Simulation summary

Formula, Symmetry, Functional, Remark, Result
AlCoCuZn, Cmm2, HSE06, another spin order may be lower, net moment 1.45 μB per formula unit
S4SbTl3, I-43m, r2SCANh, -, total spin moment 0.00 μB/formula unit
Fe3Ni, Cmmm, PBEsol, -, magnetic moment 7.66 μB/formula unit
CdMn3O4, I-42m, r2SCAN+U, -, magnetic moment per formula unit 0.00 μB
Cl2InO, C2/m, rev-vdW-DF2, -, net moment 0.00 μB per formula unit
Co4IrRhSi2, P-4m2, PBEsol, another spin order may be lower, net moment 5.76 μB/formula unit
Nb3Os3TaTi, Pmma, r2SCAN, -, net moment per formula unit 0.00 μB
LiTa2S4, P-3m1, r2SCAN, -, magnetic moment 0.00 μB per formula unit